Calculated properties

Formula & Space group & Method & Result \\
\hline
ZrNb$_{3}$Si$_{2}$ & Fmm2 & DFT-r2SCAN & cell volume V 406.3 Å³; number of atoms in the cell 24 \\
α-GeTe & R3m & rVV10 & unit-cell volume (hexagonal axes) 176.1 Å³; number of formula units Z 3; volume per atom 29.36 Å³ \\